DFT results

niobium gallium germanide NbGaGe (space group Cmcm, #63) by r²SCAN -> field gradient Vzz (Nb) -2.63 ×10²¹ V/m², field gradient's asymmetry (Nb) 0.05, quadrupole coupling size (Nb) 20.3 MHz, highest NQR line (Nb) 3.39 MHz, field gradient Vzz (Ga) -2.95 ×10²¹ V/m², field gradient's asymmetry (Ga) 0.57
PbCd(SeO3)2 (space group R-3) by r²SCAN -> field gradient Vzz (O) 12.8 ×10²¹ V/m², field gradient's asymmetry (O) 0.42, quadrupole coupling size (O) 7.93 MHz, highest NQR line (O) 2.30 MHz
intermetallic Mn₃Ni₉Ga₃Al (space group Pm3̄m, #221) by r²SCAN -> field gradient Vzz (Mn) -0.55 ×10²¹ V/m², field gradient's asymmetry (Mn) 0.00, quadrupole coupling size (Mn) 4.39 MHz, highest NQR line (Mn) 1.32 MHz, field gradient Vzz (Ga) 0.32 ×10²¹ V/m², field gradient's asymmetry (Ga) 0.00
intermetallic BaSrPdAl (space group R3m, #160) by r2SCAN+rVV10 -> field gradient Vzz (Al) 1.93 ×10²¹ V/m², field gradient's asymmetry (Al) 0.00, quadrupole coupling size (Al) 6.85 MHz, highest NQR line (Al) 2.06 MHz
ordered Hg₀.₅Zn₀.₅Se (space group Pna2₁, #33) by r2SCAN+rVV10 -> field gradient Vzz (Zn) 0.38 ×10²¹ V/m², field gradient's asymmetry (Zn) 0.35, quadrupole coupling size (Zn) 1.11 MHz, highest NQR line (Zn) 0.327 MHz
CoAsS (space group Pmn2₁, #31) by r²SCAN -> field gradient Vzz (Co) 1.40 ×10²¹ V/m², field gradient's asymmetry (Co) 0.96, quadrupole coupling size (Co) 14.2 MHz, highest NQR line (Co) 2.74 MHz, field gradient Vzz (As) 25.0 ×10²¹ V/m², field gradient's asymmetry (As) 0.08
potassium thallium scandium oxide K₄Tl₃ScO₈ (space group R3̄m, #166) by r²SCAN -> field gradient Vzz (Tl) 12.1 ×10²¹ V/m², field gradient's asymmetry (Tl) 0.15, field gradient Vzz (Sc) 2.11 ×10²¹ V/m², field gradient's asymmetry (Sc) 0.00, quadrupole coupling size (Sc) 11.2 MHz, highest NQR line (Sc) 2.40 MHz
silver tantalum sulfide AgTa₂S₄ (space group P3m1, #156) by r2SCAN+rVV10 -> field gradient Vzz (Ag) -11.2 ×10²¹ V/m², field gradient's asymmetry (Ag) 0.00